Calculated properties

[Boltzmann equation in r²SCAN] Y₂VO₅ (space group Pnma, #62), temperature: 300: mean width of the phonons, as a share of their frequency, at 300 K by the Boltzmann equation in r2SCAN = 1.70 %, share of the lattice thermal conductivity that is tunnelling between modes at 300 K by the Boltzmann equation in r2SCAN = 5.79 %
[r²SCAN+U] Bi₂NiZrO₆ (space group P2₁/c, #14), evaluated at temperature T = 300 K: frequency below which heat is carried in 100 nm grains (50%) = 77 cm-1, frequency below which heat is carried in 100 nm grains (90%) = 246 cm-1